Calculated properties

Compound	Space group	Functional	Result
CaNi4B	P6/mmm, hexagonal	DFT (r2SCAN)	interband part of Im ε(ω) at a photon energy of 3 eV 11; interband part of Im ε(ω) at a photon energy of 5 eV 6.6
MnAu8Zn2	C2/m	DFT (r2SCAN)	magnitude of the Mn spin magnetic moment with spin-orbit coupling 4.30 μ_B; net spin moment μS from a spin-orbit calculation 4.47 μB per formula unit
Cd5S2Se3	R3m, rhombohedral	Stillinger-Weber (force field)	minimum optical phonon frequency ω_min at the Γ point (imaginary modes negative) 44.49 cm^-1
Ta4VRu3	Pmmm, orthorhombic	DFT (r2SCAN)	shear elastic modulus 100 GPa; E-modulus 267 GPa; Poisson's ratio 0.33; ρ_calc 14.3 g/cc; bulk modulus under hydrostatic loading 258 GPa; A^U 0.18
Ca3NiAl3Sn2	P-62m, hexagonal	DFT (r2SCAN)	shear elastic modulus 43.6 GPa; E-modulus 106 GPa; Poisson's ratio 0.21; ρ_calc 4.13 g/cc; bulk modulus under hydrostatic loading 60.9 GPa; A^U 0.30
P-4m2 InGaP2 (100) [zincblende (110)]/R-3c RhF3 (10-14) interface	-	r²SCAN+rVV10 with HSE06 band edges	barrier height for holes going from InGaP2 to RhF3 0.93 eV; barrier height for electrons going from RhF3 to InGaP2 -0.49 eV
YAuAl3	I4mm, tetragonal	DFT (r2SCAN)	ρλ figure of merit along the worst transport axis 26.2 ×10⁻¹⁶ Ω m²
K2BaNp2S7	I4/mmm, tetragonal	r²SCAN+rVV10	Ba NQCC (absolute value) 7.47 MHz; position of the highest-frequency peak in the barium NQR spectrum 3.79 MHz